Computed values

[r2SCAN+rVV10] orthorhombic TaIr (Pmma, #51): unit-cell volume = 188.5 Å³, number of formula units Z = 6
[r2SCAN] hexagonal TiCoAl (P63/mmc, #194): volume of the unit cell (12 atoms) = 164.9 Å³
[r2SCAN] hexagonal NaLa2(CO3)3F (P-6m2, #187): cell volume V (Z = 1) = 194.9 Å³
[PET-OMat-S (machine-learned potential)] tetragonal ZrTiSe4 (P-4m2, #115): volume of the unit cell = 139.2 Å³, number of formula units Z = 1
[PET-OMAD-S (machine-learned potential)] orthorhombic Ca3S2Se (Immm, #71): cell volume (12 atoms) = 279.3 Å³, volume per atom = 23.28 Å³
[PET-OMat-S (machine-learned potential)] cubic TaAs (F-43m, #216): cell volume (8 atoms) = 195.6 Å³
[r2SCAN] hexagonal BaNi2P4 (P6222, #180): cell volume (Z = 3) = 367.7 Å³, volume per atom = 17.51 Å³
[r2SCAN+rVV10] monoclinic CuSnSbSe3 (P21/m, #11): volume of the unit cell (12 atoms) = 293.8 Å³
[r2SCAN] monoclinic In4GaAlP6 (Cm, #8): volume of the conventional unit cell (24 atoms) = 571.6 Å³, volume per atom = 23.82 Å³
[SevenNet-l3i5 (machine-learned potential)] InTeS2 (R-3m): volume of the unit cell (hexagonal axes, 12 atoms) = 316.3 Å³, volume per atom = 26.36 Å³
[PET-OMAD-S (machine-learned potential)] antifluorite K2O: cell volume = 253.9 Å³, number of formula units Z = 4, volume per atom = 21.16 Å³
[PBEsol] tetragonal UNi2P2 (I4/mmm, #139): cell volume V = 135.5 Å³, number of atoms in the cell = 10
[EAM (force field)] tetragonal MgTaPd6 (P4/mmm, #123): unit cell volume = 128.1 Å³, number of formula units Z = 1
[r2SCAN] cubic ThMnCo4 (F-43m, #216): volume of the conventional unit cell (24 atoms) = 347.8 Å³, volume per atom = 14.49 Å³
[PBEsol] baddeleyite (ZrO2): unit cell volume (12 atoms) = 139.2 Å³
[PET-OMat-S+D3(BJ) (machine-learned potential)] rhombohedral In8TeSSe6 (R3m, #160): unit-cell volume (hexagonal axes, 48 atoms) = 1427 Å³
[GFN1-xTB (tight binding)] CuAu-ordered Ga2PAs (P-4m2): unit cell volume = 92.68 Å³, number of formula units Z = 1
[r2SCAN] tetragonal NbNi4 (I4/m, #87): conventional cell volume = 117.5 Å³, number of formula units Z = 2
[LDA] α-Cr: unit cell volume (2 atoms) = 21.73 Å³
[PET-OMAD-S (machine-learned potential)] tetragonal Pb2CdSnTe4 (P4mm, #99): unit cell volume (8 atoms) = 249.9 Å³, volume per atom = 31.23 Å³
[PBEsol] tetragonal BaGe2P2 (I4/mmm, #139): cell volume = 230.8 Å³, number of formula units Z = 2, volume per atom = 23.08 Å³
[LDA] rhombohedral CoIrSi4 (R-3m, #166): conventional cell volume (hexagonal axes) = 245.5 Å³, number of atoms in the cell = 18
[CHGNet 0.3.0 (machine-learned potential)] tetragonal Ba2MnCrO6 (P4/mmm, #123) (remark: not the ground state): unit cell volume = 129.8 Å³, number of atoms in the cell = 10
[r2SCAN] cubic FeCo3Ga4 (Im-3m, #229): unit cell volume = 190.9 Å³, number of atoms in the cell = 16
[r2SCAN] triclinic Au2C3S3 (P-1, #2): cell volume = 284.4 Å³, number of atoms in the cell = 16
[rev-vdW-DF2] orthorhombic CdPtSn2O6 (Cmmm, #65): unit cell volume (20 atoms) = 257.8 Å³, volume per atom = 12.89 Å³
[TM] tetragonal Mg3MnN2O (P4/mmm, #123): unit cell volume = 75.33 Å³, number of formula units Z = 1, volume per atom = 10.76 Å³
[HSE06] monoclinic AlBiO3 (C2/m, #12): conventional cell volume (20 atoms) = 244.1 Å³
[PBEsol] orthorhombic Ta2V2N3 (Fmmm, #69): volume of the unit cell (28 atoms) = 295.7 Å³
[PET-OMAD-S (machine-learned potential)] trigonal Hf3Ti2SiC6 (P31m, #157): unit-cell volume (Z = 1) = 157.1 Å³, volume per atom = 13.09 Å³
[PBE] monoclinic SnGeSTe (Cm, #8): cell volume = 217.7 Å³, number of formula units Z = 2, volume per atom = 27.21 Å³
[HSE06] Ag3CuIn2 (Pm): cell volume V (6 atoms) = 109.8 Å³